DFT results

[r2SCAN+U] ZnCo4Fe6GeO16 (space group Cm): cell volume (Z = 2) = 599.8 Å³
[HSE06 hybrid DFT] A-type Lu2O3 (space group P-3m1): cell volume V (5 atoms) = 63.97 Å³
[r2SCAN meta-GGA] YAg2Zn3 (space group P6/mmm): volume of the unit cell = 107.5 Å³, number of formula units Z = 1
[AM05] ZnPbSSe (space group P4/mmm): cell volume = 89.88 Å³, number of atoms in the cell = 4
[MACE-MPA-0 (machine-learned potential)] In3AuBa (space group I4mm): unit cell volume (10 atoms) = 287.8 Å³, volume per atom = 28.78 Å³
[r2SCAN+rVV10] HoTl2NaI6 (space group R3): unit cell volume (hexagonal axes, 30 atoms) = 1238 Å³
[r2SCAN meta-GGA] CsCl-type cobalt monosilicide: unit cell volume (Z = 1) = 21.10 Å³
[DFT (PBE)] Hf3NbO8 (space group Cmmm): unit cell volume = 260.9 Å³, number of atoms in the cell = 24, volume per atom = 10.87 Å³
[r2SCAN meta-GGA] PtSr2 (space group Pnnm): conventional cell volume = 226.2 Å³, number of formula units Z = 2
[r2SCAN+U] Cs6Ni5O9(O2) (space group P-1): conventional cell volume = 975.9 Å³, number of atoms in the cell = 44, volume per atom = 22.18 Å³
[r2SCAN+rVV10] BaO3 (space group Aea2): cell volume V (Z = 4) = 262.2 Å³
[PBEsol+D3] SiSeS (space group I212121) (remark: doubtful: it relaxed to a cell whose proportions differ from the given one's by over 8%): unit cell volume = 272.9 Å³, number of atoms in the cell = 12